Calculated properties

## (100)-oriented Ba<sub>2</sub>P<sub>7</sub>Br surface in P2<sub>1</sub>/m, top layer Ba, then Br
r2SCAN+rVV10 results
Ba surface-atom displacement along the outward normal, referenced to the slab center: -0.48 Å

## (10-1)-oriented monoclinic strontium dicarbide surface, top layer C, then Sr
DFT (r2SCAN) results
C surface-atom displacement along the outward normal, referenced to the slab center: -0.08 Å

## (103)-oriented LaAu<sub>2</sub>Si<sub>2</sub> surface in I4/mmm, top layer Au, then Si
DFT (r2SCAN) results
Au surface-atom displacement along the outward normal, referenced to the slab center: -0.30 Å

## CaMnSn in P4/nmm, (001) surface, ending in Ca over Sn
DFT (r2SCAN) results
Ca surface-atom displacement along the outward normal, referenced to the slab center: -0.11 Å

## Bi<sub>2</sub>O<sub>2</sub>(SeO<sub>4</sub>) in Ccce, (110) slab, top layer O, then Bi
DFT (r2SCAN) results
O surface-atom displacement along the outward normal, referenced to the slab center: -0.06 Å

## (310)-oriented Cu<sub>2</sub>Ru<sub>3</sub>O<sub>8</sub> surface in C2/m, top layer O, then RuO
DFT (r2SCAN) results
O surface-atom displacement along the outward normal, referenced to the slab center: -0.14 Å

## (10-11)-oriented 9R-barium ruthenate surface, top layer a half-occupied layer of BaO, then Ba
DFT (r2SCAN) results
O surface-atom displacement along the outward normal, referenced to the slab center: -0.25 Å
Ba surface-atom displacement along the outward normal, referenced to the slab center: -0.33 Å

## (100)-oriented BaYCuS<sub>3</sub> surface in Cmcm, top layer BaYCuS<sub>3</sub>, then BaYCuS<sub>3</sub>
DFT (r2SCAN) results
Ba surface-atom displacement along the outward normal, referenced to the slab center: 0.03 Å
Y surface-atom displacement along the outward normal, referenced to the slab center: -0.34 Å
Cu surface-atom displacement along the outward normal, referenced to the slab center: -0.33 Å